DFT results

76.9SnO$_{2}$-11.3ZnO-9.2GeO$_{2}$-2.6In$_{2}$O$_{3}$ glass (mol%); r2SCAN+rVV10 (remark: a learned potential made the glass); mass density: 6.375 g/cm3; modulus of elasticity in tension: 124.809 GPa; average cation CN: 5.632; bond length (mean): 2.047 Å; energy of formation from the elements: -1.733 eV/atom
59HfO$_{2}$-41TiO$_{2}$ glass (mol%); r2SCAN+rVV10 (remark: a learned potential made the glass); mass density: 7.322 g/cm3; modulus of elasticity in tension: 141.090 GPa; average cation CN: 6.128; bond length (mean): 2.041 Å; energy of formation from the elements: -3.552 eV/atom
V$_{2}$CoNi$_{2}$Si$_{4}$ [P3m1, trigonal]; DFT (r2SCAN); ρ: 5.404 g/cm3; avg. NN distance r$_{NN}$: 2.329 Å; a: 3.779 Å; lattice parameter c: 9.701 Å; average distance from the V site to its 7 nearest neighbors: 2.498 Å
69SiO$_{2}$-31MgO glass (mol%); r2SCAN+rVV10 (remark: a learned potential made the glass); mass density: 2.525 g/cm3; modulus of elasticity in tension: 78.806 GPa; average cation CN: 4.195; bond length (mean): 1.760 Å; energy of formation from the elements: -2.956 eV/atom